{"compound": "I-42d AgAlTe2(110) on Fm-3m BaF2(110)", "method": "r2SCAN+rVV10", "work of interfacial separation [J/m²]": 0.753, "shortest interfacial contact distance [Å]": 1.73, "interface dipole Δ [eV]": 2.11}
{"compound": "Cs3Bi2Br6Cl3", "space_group": "P-3m1", "method": "r2SCAN+rVV10", "11 component of the elastic stiffness tensor in Voigt notation [GPa]": 29.3, "12 component of the elastic stiffness tensor in Voigt notation [GPa]": 11.2, "13 component of the elastic stiffness tensor in Voigt notation [GPa]": 11.3, "33 component of the elastic stiffness tensor in Voigt notation [GPa]": 30.8, "44 component of the elastic stiffness tensor in Voigt notation [GPa]": 8.7, "14 component of the elastic stiffness tensor in Voigt notation [GPa]": 0.6}
{"compound": "CaBaSe2", "space_group": "R-3m", "method": "GGA-PBEsol", "lowest optical phonon frequency at Γ (imaginary shown as negative) [cm^-1]": 95.62, "direction-averaged lattice contribution to the thermal conductivity at 300 K [W/m·K]": 4.403, "basal-plane (⊥ c) lattice thermal conductivity at T = 300 K [W/m·K]": 4.403, "lattice thermal conductivity in the c direction at 300 K [W/m·K]": 4.405, "average lattice thermal conductivity of the isotopically pure crystal at 300 K [W/m·K]": 4.535}
{"compound": "BaAg2SiSe3S", "space_group": "P1", "method": "HSE", "theoretical energy band gap [eV]": 1.39}
{"compound": "NiMn5O4(BO3)2", "space_group": "Pmc21", "method": "r2SCAN+U shifted to the HSE06 gap", "long-wavelength index of refraction": 2.29, "optical permittivity ε_opt": 5.24, "optical constant n at 589 nm": 2.78, "birefringence Δn at long wavelengths": 0.449, "double refraction for 589 nm light": 1.905, "optical absorption edge at 1 μm⁻¹ (direct transitions only) [eV]": 1.68}
{"compound": "Fm-3m PbS(100)/P41212 TeO2(101)", "method": "r2SCAN+rVV10", "work of interfacial separation [J/m²]": 0.46, "shortest interfacial contact distance [Å]": 2.52, "interface dipole Δ [eV]": 0.05}
{"compound": "CaGa2Al2", "space_group": "I4/mmm", "method": "r²SCAN", "superconducting gap parameter Δ [meV]": 0.16, "relative width of the superconducting gap distribution [%]": 45, "λL [nm]": 52, "ξ [nm]": 640, "Sommerfeld constant γ including the electron-phonon factor (1 + λ) [mJ/(K² mol of formula units)]": 5.5, "spin-summed density of states at the Fermi energy [per eV per atom]": 0.31}
{"compound": "AgBSe2", "space_group": "Cc", "system": "under 8 GPa", "method": "GGA-PBEsol", "remark": "without LO-TO splitting", "highest Γ-point phonon frequency [cm^-1]": 668}
{"compound": "SrTiSi2O7", "space_group": "Cmcm", "system": "neutral Sr vacancy, Sr-rich", "method": "r²SCAN", "formation energy [eV]": 11.43}
{"compound": "SrPbO2", "space_group": "P-3m1", "method": "GGA-PBEsol", "remark": "doubtful", "mean electronic dielectric constant ε∞": 7.270, "static refractive index n(0) averaged over directions": 2.696}
{"compound": "UOBr3", "space_group": "C2/m", "method": "r2SCAN+rVV10", "separation of the two highest valence bands in the VBM spin channel [eV]": 0.56}
{"compound": "Ca3Mo2O7", "space_group": "Cc", "method": "r2SCAN+U and HSE06", "remark": "signs depend on the cell's orientation", "piezoelectric modulus e31 [C m⁻²]": 0.40, "piezoelectric modulus e32 [C m⁻²]": 0.17, "piezoelectric modulus e33 [C m⁻²]": -0.45, "piezoelectric modulus e35 [C m⁻²]": -0.02}
{"compound": "Cu2HfRuS5", "space_group": "Pmn21", "method": "r2SCAN+rVV10", "remark": "the magnetic order is undecided", "net spin moment [μB/atom]": 0.00}
{"compound": "Nb3SeBr6Cl", "space_group": "P3m1", "method": "r2SCAN+rVV10", "n-type DOS effective mass [m₀]": 6.8, "NC (300 K) [cm^-3]": 4.5e+20, "energy difference between the first and second conduction bands [eV]": 0.64, "mh* [m₀]": 7.7, "DOS effective mass m*_DOS (holes) [m₀]": 10, "effective valence band density of states (300 K) [cm^-3]": 8.5e+20}
{"compound": "CsNpWO6", "space_group": "Imma", "method": "r2SCAN+U", "mean atoms-in-molecules (AIM) basin volume for Cs [Å³]": 39.7, "mean atoms-in-molecules (AIM) basin volume for Np [Å³]": 15.1, "mean atoms-in-molecules (AIM) basin volume for W [Å³]": 8.5, "mean atoms-in-molecules (AIM) basin volume for O [Å³]": 15.6}
{"compound": "K3CaHP2O8", "space_group": "C2/m", "method": "r2SCAN shifted to the HSE06 gap", "RI at 589 nm (9° from the c axis)": 1.57, "nb(589 nm)": 1.58, "n (λ = 589 nm, E nearly ⊥ bc)": 1.60, "observed": "K3CaHP2O8 (phase not stated): refractive index = 1.575 (at 589 nm, greatest principal value)"}